First-principles data

Task: estimate the r2SCAN result for the (001) surface of Ca2MgPt2 (space group Immm) (ending in Ca over MgPt2).
Answer: γ_surf 0.8 J/m^2

Q: What does r2SCAN+rVV10 give for NiSnSe4 (space group C2/m)?
A: The EFG V_zz (Ni) is -1.66 ×10²¹ V/m², the Ni quadrupolar asymmetry parameter η_Q is 0.37, the size of the Ni NMR quadrupolar coupling C_Q is 6.51 MHz, the frequency of the uppermost Ni NQR line is 3.33 MHz, the EFG V_zz (Sn) is -2.54 ×10²¹ V/m² and the Sn quadrupolar asymmetry parameter η_Q is 0.32.

Q: What does PBEsol+DMFT give for Ni3B (space group R-3c)?
A: The largest screened d-shell local moment in the paramagnetic phase is 0.061 μ_B, the maximum short-time (τ = 0) d-shell moment is 1.027 μ_B and the quasiparticle mass enhancement is 1.417.

Task: estimate the r2SCAN result for Mg2BN2Cl (space group Pbca).
Answer: CBM effective mass 0.42 m0

Q: What does HSE06 + spin-orbit coupling give for conduction electrons in Zn2CdMg2Se5 (space group Imm2)?
A: The Seebeck coefficient S at T = 300 K and doping concentration 1e+18 cm⁻³ is -264 μV K⁻¹, the Seebeck coefficient S at T = 300 K and doping concentration 1e+19 cm⁻³ is -100 μV K⁻¹ and the Seebeck coefficient S at T = 300 K and doping concentration 1e+20 cm⁻³ is -26 μV K⁻¹.

Q: What does r2SCAN give for 119Sn Mössbauer spectroscopy of Sn2Ga3PtCa3 (space group P-62m)?
A: The Sn Mössbauer isomer shift with respect to CaSnO3 or SnO2 is 2.00 mm/s, the electric quadrupole splitting at the tin nucleus is 2.15 mm/s, the EFG V_zz (Sn) is -26.0 ×10²¹ V/m² and the Sn quadrupolar asymmetry parameter η_Q is 0.00.

Task: estimate the r2SCAN+rVV10 result for SnZn2Se4 (space group I-42m).
Answer: rms thermal displacement of Zn atoms parallel to c at 298 K 0.118 Å, rms displacement of Zn perpendicular to c at 298 K 0.116 Å, rms thermal displacement of Sn atoms parallel to c at 298 K 0.092 Å, rms displacement of Sn perpendicular to c at 298 K 0.108 Å, rms thermal displacement of Se atoms parallel to c at 298 K 0.107 Å and rms displacement of Se perpendicular to c at 298 K 0.105 Å

Task: estimate the r2SCAN result for V2TiSrO8 (space group C2/c).
Answer: CBM effective mass 1.30 m0